{"formula": "MgPb₂GeSe₄", "sg": "Pmm2, orthorhombic", "xc": "HSE06 hybrid DFT", "conventional cell volume (Z = 1) [Å³]": 203.9}
{"formula": "FeIrO4", "sg": "I41md", "xc": "HSE06 hybrid DFT", "conventional cell volume [Å³]": 251.5, "number of formula units Z": 4}
{"formula": "Mg₉TcC₁₀N₂₀", "sg": "P-3m1, trigonal", "xc": "r2SCAN meta-GGA", "conventional cell volume [Å³]": 431.6, "number of formula units Z": 1}
{"formula": "GaInS₂", "sg": "I4/mcm, tetragonal", "xc": "r2SCAN meta-GGA", "conventional cell volume [Å³]": 368.0, "number of formula units Z": 4}
{"formula": "TiBiFeRuO6", "sg": "R3", "xc": "WC", "conventional cell volume (hexagonal axes) [Å³]": 344.7, "number of atoms in the cell": 30}
{"formula": "VMoC", "sg": "P2₁/m, monoclinic", "xc": "r²SCAN+SOC", "conventional cell volume [Å³]": 69.94, "number of formula units Z": 2}
{"formula": "BiInNiPd", "sg": "P4mm, tetragonal", "xc": "r2SCAN meta-GGA", "conventional cell volume [Å³]": 76.99, "number of formula units Z": 1, "volume per atom [Å³]": 19.25}
{"formula": "chalcopyrite GaAgSe₂", "sg": "I-42d, tetragonal", "xc": "DFT (PBEsol)", "conventional cell volume (Z = 4) [Å³]": 391.3}
{"formula": "Ge5SSe2Te2", "sg": "P1", "xc": "DFT (PBEsol)", "conventional cell volume (20 atoms) [Å³]": 467.5}
{"formula": "ReFePtNi", "sg": "Pmmm", "xc": "DFT (PBE)", "remark": "not the ground state", "conventional cell volume (Z = 1) [Å³]": 52.40, "volume per atom [Å³]": 13.10}
{"formula": "La3SbN", "sg": "Pnma", "xc": "r2SCAN meta-GGA", "conventional cell volume [Å³]": 548.2, "number of formula units Z": 4}
{"formula": "AlN", "sg": "Fm-3m", "xc": "r2SCAN meta-GGA", "conventional cell volume (Z = 4) [Å³]": 65.84, "volume per atom [Å³]": 8.230}